Simulation summary

CaSnO3 in P4/mbm; HSE06 hybrid DFT; cell volume: 125.6 Å³; number of formula units Z: 2
Sr4SO3 in Pm-3m; DFT (PBE); cell volume: 165.5 Å³; number of formula units Z: 1
rhombohedral Sc2TeS in R3m; DFT-LDA; cell volume (hexagonal axes, 12 atoms): 235.3 Å³; volume per atom: 19.61 Å³
tetragonal LiAg3Cl4 in I-42m; HSE06 hybrid DFT; cell volume: 410.0 Å³; number of formula units Z: 2